Simulation summary

| Formula | Space group | Method | Result |
|---|---|---|---|
| Ag1 Na1 O1 | I4/mmm, tetragonal | LAK | unit-cell volume 425.2 Å³; number of formula units Z 8; volume per atom 17.72 Å³ |
| Ge2 N4 Ti1 | P-3m1, trigonal | r²SCAN+rVV10 | unit-cell volume 78.33 Å³; number of formula units Z 1 |
| Ag1 Br8 Co2 Cs3 | P-3m1, trigonal | r²SCAN+U+rVV10 | unit-cell volume (Z = 1) 488.9 Å³ |
| B2 CoGa | Pm-3m, cubic | GGA-PBE | unit-cell volume 24.16 Å³; number of formula units Z 1 |
| Mo1 S8 Sn3 | R-3m, rhombohedral | PET-MAD-S 1.6 (machine-learned potential) | unit-cell volume (hexagonal axes) 850.2 Å³; number of atoms in the cell 36 |
| Pb1 Pd1 Ru1 Zn1 | P4mm, tetragonal | GGA-PBEsol | unit-cell volume (Z = 1) 64.17 Å³ |
| Zn3Ni36FeO40 | P-1 | HSE | unit-cell volume (80 atoms) 733.6 Å³ |
| Au3 Bi1 Na2 Rb1 Sb1 | R3m, rhombohedral | HSE | unit-cell volume (hexagonal axes, Z = 3) 677.7 Å³; volume per atom 28.24 Å³ |